With r²SCAN+rVV10, we obtain for UVO5 (Pbcm) a cell volume of 364.6 Å³ and a number of atoms in the cell of 28.
Calculations on ordered Sn0.25Ge0.75S0.5Te0.5 (Cm) with DFT-PBEsol yield a volume of the conventional unit cell (16 atoms) of 378.4 Å³ and a volume per atom of 23.65 Å³.